* barium tetrafluorobromate (BaBr$_{2}$F$_{8}$) in I-4, No. 82: r2SCAN meta-GGA wavenumber of the most intense infrared band 454 cm-1, intensity of the strongest IR band 1360 km/mol, total infrared absorption intensity 3571 km/mol, highest infrared-active longitudinal optical mode frequency 576 cm-1
* WCaF$_{5}$ in C2/c, No. 15: r2SCAN+U and HSE06 wavenumber of the most intense infrared band 490 cm-1, intensity of the strongest IR band 690 km/mol, total infrared absorption intensity 1997 km/mol, highest infrared-active longitudinal optical mode frequency 625 cm-1
* Gd$_{2}$SrO$_{4}$ in Fd-3m, No. 227: r2SCAN and HSE06 wavenumber of the most intense infrared band 243 cm-1, intensity of the strongest IR band 3102 km/mol, total infrared absorption intensity 5214 km/mol, highest infrared-active longitudinal optical mode frequency 544 cm-1
* infinite-layer CuCaO$_{2}$: PBEsol+U wavenumber of the most intense infrared band 601 cm-1, intensity of the strongest IR band 1380 km/mol, total infrared absorption intensity 2638 km/mol, highest infrared-active longitudinal optical mode frequency 662 cm-1
* hexagonal cobalt(II) oxide: r2SCAN+U and HSE06 wavenumber of the most intense infrared band 436 cm-1, intensity of the strongest IR band 680 km/mol, total infrared absorption intensity 1015 km/mol, highest infrared-active longitudinal optical mode frequency 598 cm-1 [lab value: CoO (NaCl structure, Fm-3m): zone-centre LO phonon 542 cm⁻¹]
* AlGaN$_{2}$ in I-42d, No. 122: r2SCAN meta-GGA wavenumber of the most intense infrared band 634 cm-1, intensity of the strongest IR band 1025 km/mol, total infrared absorption intensity 3809 km/mol, highest infrared-active longitudinal optical mode frequency 844 cm-1
* CrGeON in Pmc2$_{1}$, No. 26: r2SCAN and HSE06 wavenumber of the most intense infrared band 682 cm-1, intensity of the strongest IR band 718 km/mol, total infrared absorption intensity 2824 km/mol, highest infrared-active longitudinal optical mode frequency 918 cm-1
* gallium(III) sulfide (Ga$_{2}$S$_{3}$) in Cm, No. 8: r2SCAN+rVV10 and r2SCAN wavenumber of the most intense infrared band 293 cm-1, intensity of the strongest IR band 286 km/mol, total infrared absorption intensity 1457 km/mol, highest infrared-active longitudinal optical mode frequency 438 cm-1 [lab value: Ga2S3 (γ, F-43m): zone-centre LO phonon 10.8 THz, or 360 cm⁻¹ (298 K, infrared reflectivity)]
* Rb2ZrF6 in P-3m1: r2SCAN meta-GGA wavenumber of the most intense infrared band 499 cm-1, intensity of the strongest IR band 1091 km/mol, total infrared absorption intensity 2162 km/mol, highest infrared-active longitudinal optical mode frequency 582 cm-1
* Ba2CaTeO6 in Fm-3m: r2SCAN meta-GGA wavenumber of the most intense infrared band 650 cm-1, intensity of the strongest IR band 2567 km/mol, total infrared absorption intensity 6873 km/mol, highest infrared-active longitudinal optical mode frequency 731 cm-1
* lithium orthoborate (Li$_{3}$BO$_{3}$) in P2$_{1}$/c, No. 14: r2SCAN meta-GGA wavenumber of the most intense infrared band 1273 cm-1, intensity of the strongest IR band 920 km/mol, total infrared absorption intensity 4060 km/mol, highest infrared-active longitudinal optical mode frequency 1406 cm-1
* CdBaAsF in P4/nmm, No. 129: r2SCAN meta-GGA wavenumber of the most intense infrared band 123 cm-1, intensity of the strongest IR band 462 km/mol, total infrared absorption intensity 1244 km/mol, highest infrared-active longitudinal optical mode frequency 327 cm-1
* neodymium oxyhydride (NdHO) in P4/nmm, No. 129: r2SCAN meta-GGA wavenumber of the most intense infrared band 769 cm-1, intensity of the strongest IR band 1825 km/mol, total infrared absorption intensity 5046 km/mol, highest infrared-active longitudinal optical mode frequency 1126 cm-1
* CdAl4As4Se in R3m: r2SCAN meta-GGA wavenumber of the most intense infrared band 352 cm-1, intensity of the strongest IR band 1890 km/mol, total infrared absorption intensity 3205 km/mol, highest infrared-active longitudinal optical mode frequency 398 cm-1
* BaMnAs$_{2}$O$_{8}$ in C2/m, No. 12: r2SCAN+U and HSE06 wavenumber of the most intense infrared band 713 cm-1, intensity of the strongest IR band 2575 km/mol, total infrared absorption intensity 9855 km/mol, highest infrared-active longitudinal optical mode frequency 935 cm-1
* GaZn$_{2}$O$_{2}$N in Cmc2$_{1}$, No. 36: r2SCAN meta-GGA wavenumber of the most intense infrared band 370 cm-1, intensity of the strongest IR band 842 km/mol, total infrared absorption intensity 3715 km/mol, highest infrared-active longitudinal optical mode frequency 739 cm-1
* SnCa$_{4}$Se$_{5}$ in C2/m, No. 12: r2SCAN+rVV10 and r2SCAN wavenumber of the most intense infrared band 183 cm-1, intensity of the strongest IR band 812 km/mol, total infrared absorption intensity 3384 km/mol, highest infrared-active longitudinal optical mode frequency 256 cm-1
* Ca2Sn in Pnma: r2SCAN meta-GGA wavenumber of the most intense infrared band 128 cm-1, intensity of the strongest IR band 271 km/mol, total infrared absorption intensity 919 km/mol, highest infrared-active longitudinal optical mode frequency 206 cm-1
* Ca2Co3O8 in P-1: r2SCAN+U and HSE06 wavenumber of the most intense infrared band 527 cm-1, intensity of the strongest IR band 2370 km/mol, total infrared absorption intensity 9580 km/mol, highest infrared-active longitudinal optical mode frequency 745 cm-1
* GaAgTeS in Cc, No. 9: r2SCAN+rVV10 and r2SCAN wavenumber of the most intense infrared band 335 cm-1, intensity of the strongest IR band 281 km/mol, total infrared absorption intensity 958 km/mol, highest infrared-active longitudinal optical mode frequency 364 cm-1
* Sr3CaS4 in Cmmm: r2SCAN+rVV10 and r2SCAN wavenumber of the most intense infrared band 191 cm-1, intensity of the strongest IR band 697 km/mol, total infrared absorption intensity 2975 km/mol, highest infrared-active longitudinal optical mode frequency 310 cm-1
* BaCe2O4 in Pnma: r2SCAN+U and HSE06 wavenumber of the most intense infrared band 209 cm-1, intensity of the strongest IR band 1957 km/mol, total infrared absorption intensity 6076 km/mol, highest infrared-active longitudinal optical mode frequency 555 cm-1
* yttrium oxytelluride (Y$_{2}$O$_{2}$Te) in I4/mmm, No. 139: r2SCAN meta-GGA wavenumber of the most intense infrared band 370 cm-1, intensity of the strongest IR band 2786 km/mol, total infrared absorption intensity 4384 km/mol, highest infrared-active longitudinal optical mode frequency 566 cm-1
* SnCaF$_{6}$ in Fm-3m, No. 225: r2SCAN meta-GGA wavenumber of the most intense infrared band 568 cm-1, intensity of the strongest IR band 1300 km/mol, total infrared absorption intensity 2012 km/mol, highest infrared-active longitudinal optical mode frequency 643 cm-1